Holes in Ag2AsPSe4 in P1 was studied in r²SCAN + SOC, where its Seebeck coefficient at 600 K and a carrier concentration of 1e+18 cm⁻³ equals 735 uV/K, its Seebeck coefficient at 600 K and a carrier concentration of 1e+19 cm⁻³ equals 537 uV/K, its Seebeck coefficient at 600 K and a carrier concentration of 1e+20 cm⁻³ equals 340 uV/K and its Seebeck coefficient at 600 K and a carrier concentration of 1e+21 cm⁻³ equals 153 uV/K.
CeTh4O10 in R-3m was studied in DFT (r2SCAN), where its Ce-site V_zz equals -3.32 ×10²¹ V/m² and its η of the EFG at Ce equals 0.00.